| formula | symmetry | functional | remark | total spin moment [μB per formula unit] |
|---|---|---|---|---|
| rhombohedral CoNiCu2 intermetallic | R-3m | LDA | another spin order may be lower | 1.57 |
| tetragonal Pu2Pd2In intermetallic | P4/mbm | LDA | not the ground state | 10.67 |
| Ta3Sn | Pm-3n | r²SCAN | - | 0.00 |
| GeNbO4 | P-1 | r²SCAN | - | 0.00 |